First-principles data

Nb9Ni4Si (I4/mcm) / r2SCAN / E above hull 29 meV atom⁻¹ / cohesive energy per atom 6.06 eV atom⁻¹ / total density of states (TDOS) at EF 0.93 per eV per atom / unrenormalized Sommerfeld coefficient γ0 30.8 mJ/(mol K²) / theoretical density 8.48 g cm⁻³
Ir2 Na1 P2 (I4/mmm) / r2SCAN / E above hull 35 meV atom⁻¹ / cohesive energy per atom 5.05 eV atom⁻¹ / total density of states (TDOS) at EF 0.22 per eV per atom / unrenormalized Sommerfeld coefficient γ0 2.55 mJ/(mol K²) / theoretical density 8.53 g cm⁻³ / formation enthalpy with spin-orbit coupling -0.607 eV atom⁻¹
RhB (Pnma) / r2SCAN / E above hull 71 meV atom⁻¹ / cohesive energy per atom 6.18 eV atom⁻¹ / total density of states (TDOS) at EF 0.10 per eV per atom / unrenormalized Sommerfeld coefficient γ0 0.46 mJ/(mol K²) / theoretical density 9.77 g cm⁻³
Hf1 Pt6 Zn1 (P4/mmm) / r2SCAN / E above hull 0.0 meV atom⁻¹ / cohesive energy per atom 6.04 eV atom⁻¹ / total density of states (TDOS) at EF 0.65 per eV per atom / unrenormalized Sommerfeld coefficient γ0 12.32 mJ/(mol K²) / theoretical density 19.04 g cm⁻³ / formation enthalpy with spin-orbit coupling -0.772 eV atom⁻¹
Mg2 Ni2 Y5 (Cmce) / r2SCAN / E above hull 94 meV atom⁻¹ / cohesive energy per atom 3.83 eV atom⁻¹ / total density of states (TDOS) at EF 0.78 per eV per atom / unrenormalized Sommerfeld coefficient γ0 16.56 mJ/(mol K²) / theoretical density 4.40 g cm⁻³
C2 S1 Sn1 Ti4 (P-6m2) / r2SCAN / E above hull 0.0 meV atom⁻¹ / cohesive energy per atom 6.14 eV atom⁻¹ / total density of states (TDOS) at EF 0.45 per eV per atom / unrenormalized Sommerfeld coefficient γ0 8.48 mJ/(mol K²) / theoretical density 5.56 g cm⁻³ / formation enthalpy with spin-orbit coupling -1.115 eV atom⁻¹
YRhAl4Ge2 (R-3m) / r2SCAN / E above hull 0.0 meV atom⁻¹ / cohesive energy per atom 4.63 eV atom⁻¹ / total density of states (TDOS) at EF 0.22 per eV per atom / unrenormalized Sommerfeld coefficient γ0 4.24 mJ/(mol K²) / theoretical density 4.83 g cm⁻³
Au1 Hf3 Pd12 (P4/mmm) / r2SCAN / E above hull 0.0 meV atom⁻¹ / cohesive energy per atom 5.19 eV atom⁻¹ / total density of states (TDOS) at EF 0.24 per eV per atom / unrenormalized Sommerfeld coefficient γ0 9.1 mJ/(mol K²) / theoretical density 13.24 g cm⁻³ / formation enthalpy with spin-orbit coupling -0.709 eV atom⁻¹
Ca1 Rh3 Sn2 (P6mm) / r2SCAN / E above hull 0.0 meV atom⁻¹ / cohesive energy per atom 4.76 eV atom⁻¹ / total density of states (TDOS) at EF 0.45 per eV per atom / unrenormalized Sommerfeld coefficient γ0 6.36 mJ/(mol K²) / theoretical density 8.14 g cm⁻³ / formation enthalpy with spin-orbit coupling -0.599 eV atom⁻¹
VPt12Sn3 (P4/mmm) / r2SCAN / E above hull 4 meV atom⁻¹ / cohesive energy per atom 5.59 eV atom⁻¹ / total density of states (TDOS) at EF 0.38 per eV per atom / unrenormalized Sommerfeld coefficient γ0 14.4 mJ/(mol K²) / theoretical density 17.89 g cm⁻³ / formation enthalpy with spin-orbit coupling -0.387 eV atom⁻¹
Au1 Cu2 Zr2 (P4/mbm) / r2SCAN / E above hull 22 meV atom⁻¹ / cohesive energy per atom 4.85 eV atom⁻¹ / total density of states (TDOS) at EF 0.91 per eV per atom / unrenormalized Sommerfeld coefficient γ0 10.75 mJ/(mol K²) / theoretical density 9.85 g cm⁻³ / formation enthalpy with spin-orbit coupling -0.344 eV atom⁻¹
Ac1 Ca1 Ga1 Zn1 (F-43m) / r2SCAN / E above hull 14 meV atom⁻¹ / cohesive energy per atom 2.90 eV atom⁻¹ / total density of states (TDOS) at EF 0.36 per eV per atom / unrenormalized Sommerfeld coefficient γ0 3.40 mJ/(mol K²) / theoretical density 6.05 g cm⁻³ / formation enthalpy with spin-orbit coupling -0.425 eV atom⁻¹